Computed values

Cu2O6V3 (space group P-1, No. 2) was studied in r2SCAN+U, where its highest magnetic moment on any atom equals 1.46 μB, its saturation magnetization equals 0.00 T and its min(E_non-FM) − EFM equals -11 meV per magnetic atom.